[r2SCAN] MgFeGa (P4/nmm): EFG tensor eigenvalue V_zz for Mg = -1.02 ×10²¹ V/m², EFG asymmetry (Mg) = 0.00, magnitude of C_Q(Mg) = 4.89 MHz, highest NQR transition frequency for Mg = 1.47 MHz, EFG tensor eigenvalue V_zz for Fe = 1.37 ×10²¹ V/m², EFG asymmetry (Fe) = 0.00
[r2SCAN] Ti2Co2Ga (P4/mbm): EFG tensor eigenvalue V_zz for Ti = 4.27 ×10²¹ V/m², EFG asymmetry (Ti) = 0.20, magnitude of C_Q(Ti) = 25.5 MHz, highest NQR transition frequency for Ti = 5.44 MHz, EFG tensor eigenvalue V_zz for Co = 4.61 ×10²¹ V/m², EFG asymmetry (Co) = 0.64
[r2SCAN] VNi6Pt5 (Immm): EFG tensor eigenvalue V_zz for V = 3.29 ×10²¹ V/m², EFG asymmetry (V) = 0.31, magnitude of C_Q(V) = 4.14 MHz, highest NQR transition frequency for V = 0.878 MHz
[r2SCAN+U] Ni2V2O7 (C2/m): EFG tensor eigenvalue V_zz for Ni = 0.95 ×10²¹ V/m², EFG asymmetry (Ni) = 0.02, magnitude of C_Q(Ni) = 3.73 MHz, highest NQR transition frequency for Ni = 1.86 MHz, EFG tensor eigenvalue V_zz for V = 6.87 ×10²¹ V/m², EFG asymmetry (V) = 0.14
[r2SCAN] Sc3RuGa2AlGe2 (Amm2): EFG tensor eigenvalue V_zz for Ge = -6.10 ×10²¹ V/m², EFG asymmetry (Ge) = 0.53, magnitude of C_Q(Ge) = 28.9 MHz, highest NQR transition frequency for Ge = 4.71 MHz
[r2SCAN+rVV10] Cs2Zn3I8 (Cm): EFG tensor eigenvalue V_zz for Cs = 4.58 ×10²¹ V/m², EFG asymmetry (Cs) = 0.48, magnitude of C_Q(Cs) = 0.379 MHz, highest NQR transition frequency for Cs = 0.079 MHz
[r2SCAN] CaCu2Ga2 (I4/mmm): EFG tensor eigenvalue V_zz for Ca = -0.20 ×10²¹ V/m², EFG asymmetry (Ca) = 0.00, magnitude of C_Q(Ca) = 0.196 MHz, highest NQR transition frequency for Ca = 0.042 MHz, EFG tensor eigenvalue V_zz for Cu = 1.04 ×10²¹ V/m², EFG asymmetry (Cu) = 0.00
[r2SCAN+rVV10] RbHoSe2 (R-3m): EFG tensor eigenvalue V_zz for Rb = -5.78 ×10²¹ V/m², EFG asymmetry (Rb) = 0.00, magnitude of C_Q(Rb) = 18.7 MHz, highest NQR transition frequency for Rb = 9.33 MHz, EFG tensor eigenvalue V_zz for Se = -0.26 ×10²¹ V/m², EFG asymmetry (Se) = 0.00
[r2SCAN] NiPtAl (I4mm): EFG tensor eigenvalue V_zz for Ni = -0.28 ×10²¹ V/m², EFG asymmetry (Ni) = 0.00, magnitude of C_Q(Ni) = 1.09 MHz, highest NQR transition frequency for Ni = 0.545 MHz, EFG tensor eigenvalue V_zz for Al = 0.06 ×10²¹ V/m², EFG asymmetry (Al) = 0.00
[r2SCAN] Ca3Pd2Zn7 (R-3m): EFG tensor eigenvalue V_zz for Pd = -1.42 ×10²¹ V/m², EFG asymmetry (Pd) = 0.00, magnitude of C_Q(Pd) = 22.7 MHz, highest NQR transition frequency for Pd = 6.81 MHz
[r2SCAN] Ti3AuO (Pm-3m): EFG tensor eigenvalue V_zz for Ti = -1.05 ×10²¹ V/m², EFG asymmetry (Ti) = 0.00, magnitude of C_Q(Ti) = 6.24 MHz, highest NQR transition frequency for Ti = 1.34 MHz, EFG tensor eigenvalue V_zz for Au = 0.00 ×10²¹ V/m², EFG tensor eigenvalue V_zz for O = 0.00 ×10²¹ V/m²
[r2SCAN] Bi6Cr2O15 (Ccc2): EFG tensor eigenvalue V_zz for Cr = 1.49 ×10²¹ V/m², EFG asymmetry (Cr) = 0.24, magnitude of C_Q(Cr) = 5.39 MHz, highest NQR transition frequency for Cr = 2.72 MHz
[r2SCAN] BaHgPa2O7 (I-4m2): EFG tensor eigenvalue V_zz for Ba = -1.01 ×10²¹ V/m², EFG asymmetry (Ba) = 0.00, magnitude of C_Q(Ba) = 5.76 MHz, highest NQR transition frequency for Ba = 2.88 MHz
[r2SCAN] LaNi10Si2 (Immm): EFG tensor eigenvalue V_zz for La = -8.27 ×10²¹ V/m², EFG asymmetry (La) = 0.34, magnitude of C_Q(La) = 41.2 MHz, highest NQR transition frequency for La = 8.72 MHz, EFG tensor eigenvalue V_zz for Si = -2.53 ×10²¹ V/m², EFG asymmetry (Si) = 0.26
[r2SCAN] NASICON-type Ti4Sn(PO4)6: EFG tensor eigenvalue V_zz for Sn = -9.60 ×10²¹ V/m², EFG asymmetry (Sn) = 0.00, EFG tensor eigenvalue V_zz for P = 1.01 ×10²¹ V/m², EFG asymmetry (P) = 0.56
[r2SCAN] Sc4Pt5Ag (P4/mmm): EFG tensor eigenvalue V_zz for Ag = 8.74 ×10²¹ V/m², EFG asymmetry (Ag) = 0.00
[r2SCAN] BaAgZn (P-6m2): EFG tensor eigenvalue V_zz for Ba = -3.68 ×10²¹ V/m², EFG asymmetry (Ba) = 0.00, magnitude of C_Q(Ba) = 21.0 MHz, highest NQR transition frequency for Ba = 10.5 MHz, EFG tensor eigenvalue V_zz for Ag = 9.37 ×10²¹ V/m², EFG asymmetry (Ag) = 0.00
[r2SCAN+rVV10] C33H34BLiN2O6 (P1): EFG tensor eigenvalue V_zz for Li = -0.065 ×10²¹ V/m², EFG asymmetry (Li) = 0.83, magnitude of C_Q(Li) = 0.063 MHz, highest NQR transition frequency for Li = 0.035 MHz, EFG tensor eigenvalue V_zz for B = -1.36 ×10²¹ V/m², EFG asymmetry (B) = 0.34
[r2SCAN] Rb2NaErF6 (Fm-3m): EFG tensor eigenvalue V_zz for Rb = 0.00 ×10²¹ V/m², EFG tensor eigenvalue V_zz for Na = 0.00 ×10²¹ V/m², EFG tensor eigenvalue V_zz for Er = 0.00 ×10²¹ V/m²
[r2SCAN] LaRuAl4Ge2 (P4/mmm): EFG tensor eigenvalue V_zz for Ge = 6.07 ×10²¹ V/m², EFG asymmetry (Ge) = 0.00, magnitude of C_Q(Ge) = 28.8 MHz, highest NQR transition frequency for Ge = 4.80 MHz
[r2SCAN] Nb4ZnInC2 (P-6m2): EFG tensor eigenvalue V_zz for Zn = -8.21 ×10²¹ V/m², EFG asymmetry (Zn) = 0.00, magnitude of C_Q(Zn) = 24.2 MHz, highest NQR transition frequency for Zn = 7.27 MHz, EFG tensor eigenvalue V_zz for In = -21.3 ×10²¹ V/m², EFG asymmetry (In) = 0.00
[r2SCAN] Pd3Pt2Sn2 (C2/m): EFG tensor eigenvalue V_zz for Sn = 8.38 ×10²¹ V/m², EFG asymmetry (Sn) = 0.09
[r2SCAN] La2Ag3ZnGa4 (P-4m2): EFG tensor eigenvalue V_zz for La = 5.82 ×10²¹ V/m², EFG asymmetry (La) = 0.25, magnitude of C_Q(La) = 29.0 MHz, highest NQR transition frequency for La = 6.17 MHz, EFG tensor eigenvalue V_zz for Zn = -2.36 ×10²¹ V/m², EFG asymmetry (Zn) = 0.00
[r2SCAN] Ti2Ta2C3 (C2/m): EFG tensor eigenvalue V_zz for Ti = -4.58 ×10²¹ V/m², EFG asymmetry (Ti) = 0.47, magnitude of C_Q(Ti) = 27.3 MHz, highest NQR transition frequency for Ti = 5.72 MHz, EFG tensor eigenvalue V_zz for Ta = 17.7 ×10²¹ V/m², EFG asymmetry (Ta) = 0.14